## AgCl (P63mc)
PBE results
unit cell volume: 110.8 Å³
number of formula units Z: 2
volume per atom: 27.70 Å³

## HfMoS4 (Cm)
optB88-vdW results
volume of the unit cell (12 atoms): 238.9 Å³